Lu2CuPS2 [C2/m] by DFT-HSE06 -> calculated minimum vertical gap between the valence and conduction bands 0.85 eV
Pb3(PO4)2 [C2/m] by r2SCAN+rVV10 -> calculated minimum vertical gap between the valence and conduction bands 3.49 eV
Ba4Hf3S10 [I4/mmm] by DFT-r2SCAN -> calculated density 5.28 g/cm^3, energy above the convex hull of competing phases 9 meV atom⁻¹, cohesive energy of the solid 5.51 eV/atom
AgMo3Se3 [Imma] by r2SCAN+rVV10 -> ΔH_f -0.41 eV/atom
Ti2CSb2 [R-3m] by r2SCAN+rVV10 -> ω_p (maximum over directions) 6.91 eV, average in-plane plasma frequency 6.91 eV
GaAlN2 [P4/mmm], P = 5 GPa by DFT (LDA) -> calculated band gap E_g 1.18 eV
Ba4Ti3SiO12 [R-3m] by DFT-r2SCAN -> calculated density 5.78 g/cm^3, energy above the convex hull of competing phases 48 meV atom⁻¹, cohesive energy of the solid 6.37 eV/atom
Sc3Al2C2O2N [R-3m] by DFT-r2SCAN (remark: without LO-TO splitting) -> top zone-centre optical mode 760 cm-1